{"compound": "Au2In3Sn", "space_group": "R3m, #160", "method": "r2SCAN", "second-order elastic constant C11 [GPa]": 96.6, "second-order elastic constant C12 [GPa]": 57.7, "second-order elastic constant C13 [GPa]": 54.7, "second-order elastic constant C33 [GPa]": 97.4, "second-order elastic constant C44 [GPa]": 19.0, "second-order elastic constant C14 [GPa]": -2.2}
{"compound": "BaCrThN4", "space_group": "P21/m, #11", "method": "r2SCAN", "second-order elastic constant C44 [GPa]": 22.9, "second-order elastic constant C55 [GPa]": 30.9, "second-order elastic constant C66 [GPa]": 8.5, "second-order elastic constant C15 [GPa]": -14.0, "second-order elastic constant C25 [GPa]": 0.6, "second-order elastic constant C35 [GPa]": -11.8}
{"compound": "Ta4Au", "space_group": "Fmmm, #69", "method": "r2SCAN", "second-order elastic constant C11 [GPa]": 248, "second-order elastic constant C12 [GPa]": 168, "second-order elastic constant C13 [GPa]": 181, "second-order elastic constant C22 [GPa]": 243, "second-order elastic constant C23 [GPa]": 158, "second-order elastic constant C33 [GPa]": 301}
{"compound": "CoNi2Rh", "space_group": "Ama2, #40", "method": "r2SCAN", "second-order elastic constant C44 [GPa]": 87.8, "second-order elastic constant C55 [GPa]": 77.5, "second-order elastic constant C66 [GPa]": 63.1}
{"compound": "AgAlSiSe4", "space_group": "I-4, #82", "method": "r2SCAN+rVV10 and r2SCAN", "second-order elastic constant C11 [GPa]": 60.3, "second-order elastic constant C12 [GPa]": 24.9, "second-order elastic constant C13 [GPa]": 36.8, "second-order elastic constant C33 [GPa]": 57.3, "second-order elastic constant C44 [GPa]": 29.6, "second-order elastic constant C66 [GPa]": 26.4}
{"compound": "Y4Mg5Ni2", "space_group": "P2/m", "method": "r2SCAN", "second-order elastic constant C46 [GPa]": -4.6}
{"compound": "In4Bi5", "space_group": "C2/m, #12", "method": "r2SCAN+rVV10", "second-order elastic constant C44 [GPa]": 12.4, "second-order elastic constant C55 [GPa]": 22.6, "second-order elastic constant C66 [GPa]": 36.6, "second-order elastic constant C15 [GPa]": 6.5, "second-order elastic constant C25 [GPa]": 15.9, "second-order elastic constant C35 [GPa]": -24.6}
{"compound": "YbPdIn", "space_group": "P-62m", "method": "r2SCAN", "second-order elastic constant C11 [GPa]": 115, "second-order elastic constant C12 [GPa]": 64.8, "second-order elastic constant C13 [GPa]": 68.0, "second-order elastic constant C33 [GPa]": 88.3, "second-order elastic constant C44 [GPa]": 39.7}
{"compound": "V3Se2S2", "space_group": "C2/m, #12", "method": "r2SCAN", "second-order elastic constant C44 [GPa]": 65.2, "second-order elastic constant C55 [GPa]": 61.7, "second-order elastic constant C66 [GPa]": 59.1, "second-order elastic constant C15 [GPa]": -1.4, "second-order elastic constant C25 [GPa]": 11.3, "second-order elastic constant C35 [GPa]": 17.6}
{"compound": "CaBe2Ge2-type TbIr2Si2", "method": "r2SCAN", "second-order elastic constant C11 [GPa]": 281, "second-order elastic constant C12 [GPa]": 157, "second-order elastic constant C13 [GPa]": 146, "second-order elastic constant C33 [GPa]": 299, "second-order elastic constant C44 [GPa]": 74.3, "second-order elastic constant C66 [GPa]": 73.9}
{"compound": "Lu2Co3Si5", "space_group": "C2/c, #15", "method": "r2SCAN", "second-order elastic constant C46 [GPa]": -7.8}
{"compound": "C6H8CuIN2", "space_group": "P21/c, #14", "method": "r2SCAN+rVV10", "remark": "elastically unstable", "second-order elastic constant C46 [GPa]": -3.0}